Calculated properties

tetragonal nickel zirconium nitride NiZr2N2 (space group I4/mmm) was studied in r2SCAN, where its unit cell volume equals 120.7 Å³ and its number of atoms in the cell equals 10.

tetragonal La2Ni2Pd5In intermetallic (space group P4/mbm) was studied in r2SCAN, where its unit cell volume (Z = 2) equals 355.8 Å³.